Task: estimate the r2SCAN+rVV10 result for RbCd₄P₃ (R3̄m).
Answer: formation energy from the elements -0.3 eV atom⁻¹

Task: estimate the DFT (r2SCAN) result for Tb₄Zn₅Ge₆ (Cmc2₁).
Answer: formation energy from the elements -0.6 eV atom⁻¹

Task: estimate the DFT (r2SCAN) result for NaBaP (P63/mmc).
Answer: formation energy from the elements -0.9 eV atom⁻¹

Task: estimate the r2SCAN+U result for ZnCoO3 (C2/c).
Answer: formation energy from the elements -1.2 eV atom⁻¹

Task: estimate the MS0 result for Li₃HF₂ (P3̄m1).
Answer: formation energy from the elements -2.2 eV atom⁻¹

Q: What does DFT (r2SCAN) give for IrNiAg₃Pt₂ (Cm)?
A: The formation energy from the elements is 0.2 eV atom⁻¹.

Task: estimate the DFT (r2SCAN) result for Al2ZrN3 (Cmc21).
Answer: formation energy from the elements -1.5 eV atom⁻¹

Q: What does r2SCAN+SOC give for Sc₂ZnIn (P4/mmm)?
A: The formation energy from the elements is -0.5 eV atom⁻¹.